CuCd2AlTe4 (I-42m) by r²SCAN+rVV10 => cell volume V 489.8 Å³, number of atoms in the cell 16
CsCl-type MgSc by MACE-MPA-0 (machine-learned potential) => cell volume V 46.42 Å³, number of formula units Z 1
Ba8SiGe3O16 (Pm) by DFT-r2SCAN => cell volume V 467.6 Å³, number of formula units Z 1
Pb2SnTiO6 (P4/mmm) by r²SCAN+rVV10 => cell volume V (10 atoms) 127.1 Å³
SrHfN2O8 (P-3) by DFT-PBEsol => cell volume V (Z = 1) 136.5 Å³
Li3Cu (Pm-3m) by DFT-PBE => cell volume V 61.67 Å³, number of formula units Z 1, volume per atom 15.42 Å³
Cu3VO3 (C2/m) by r²SCAN+U => cell volume V 616.0 Å³, number of atoms in the cell 56, volume per atom 11.00 Å³
TaMo3 (Cmmm) by DFT (LDA) => cell volume V 123.9 Å³, number of formula units Z 2
vacancy-ordered double perovskite cesium hexabromostannate(IV) (Fm-3m) by rVV10 => cell volume V (Z = 4) 1268 Å³
La2TaIr3Si4 (P-4m2) by DFT-r2SCAN => cell volume V 183.0 Å³, number of formula units Z 1
BaSnS3 (Imma) by SCAN => cell volume V 507.4 Å³, number of formula units Z 4, volume per atom 25.37 Å³
CoGe2 (cobalt digermanide) (Fm-3m) by DFT-r2SCAN => cell volume V 175.7 Å³, number of formula units Z 4
ZrTi3Pd12 (P-3m1) by SevenNet-l3i5 (machine-learned potential) => cell volume V 248.3 Å³, number of formula units Z 1
La2Mn2O5 (Ima2) by r²SCAN+U => cell volume V (36 atoms) 523.4 Å³
AgMg2InS4 (I-42m) by r²SCAN+rVV10 => cell volume V 373.4 Å³, number of formula units Z 2
ScHfNi4Si2 (Amm2) by DFT-r2SCAN => cell volume V 214.8 Å³, number of formula units Z 2
Cu8Al15SbO32 (C2/m) by r²SCAN+U => cell volume V (112 atoms) 1077 Å³, volume per atom 9.620 Å³
YbCo2Ge2 (I4/mmm) by DFT-PBEsol (remark: doubtful: it relaxed to a cell whose proportions differ from the given one's by over 8%) => cell volume V 151.9 Å³, number of formula units Z 2, volume per atom 15.19 Å³
Sr2CuPdCl8 (Fmmm) by DFT (LDA) (remark: not the ground state; doubtful) => cell volume V 1103 Å³, number of formula units Z 4, volume per atom 22.97 Å³
Ca2BiF (P4/nmm) by DFT-PBEsol => cell volume V (8 atoms) 189.2 Å³
CuHg (Pm-3m) by r²SCAN+rVV10 => cell volume V 31.68 Å³, number of formula units Z 1
alpha-sodium vanadium trioxide (C2/c) by DFT-PBEsol => cell volume V 563.6 Å³, number of formula units Z 8
Cs2SrGe2Se4 (C2/m) by DFT-r2SCAN => cell volume V 590.5 Å³, number of atoms in the cell 18
Y3SnS2 (P-3m1) by DFT-r2SCAN => cell volume V (6 atoms) 142.9 Å³
Ta2RhIrSn2 (F-43m) by DFT-r2SCAN => cell volume V 1884 Å³, number of formula units Z 16
BiMo2O7(O3) (P21/m) by r²SCAN+rVV10 => cell volume V (Z = 2) 365.3 Å³
Ti6Al2O (Fm-3m) by DFT-PBEsol => cell volume V 528.3 Å³, number of formula units Z 4, volume per atom 14.68 Å³
Zr4TiMoN6 (P3m1) by DFT-r2SCAN => cell volume V 135.5 Å³, number of atoms in the cell 12, volume per atom 11.29 Å³
MgSc2C2 (P-6m2) by AM05 => cell volume V (Z = 1) 76.95 Å³, volume per atom 15.39 Å³
Sn4GeSi3 (Pmm2) by rSCAN => cell volume V 220.6 Å³, number of formula units Z 1
Fe6BSi2 (P-62m) by DFT-PBEsol => cell volume V 93.43 Å³, number of atoms in the cell 9
RbLi2BiCl6 (R-3) by DFT-PBEsol => cell volume V (hexagonal axes) 878.9 Å³, number of atoms in the cell 30, volume per atom 29.30 Å³